Compound & Space group & System & Method & Frequency below which heat is carried in 100 nm grains (50%) [cm-1] & Frequency below which heat is carried in 100 nm grains (90%) [cm-1] \\
\hline
CaLaPS & R3m & at 600 K & r2SCAN+rVV10 & 79 & 167 \\
CaVO₂ & R-3m & at 600 K & r2SCAN+U & 162 & 291 \\
Ce₃ZnAlS₇ & P6₃ & at 600 K & r²SCAN & 39 & 109 \\
SrPtWO₆ & P312 & at 300 K & r²SCAN & 63 & 168 \\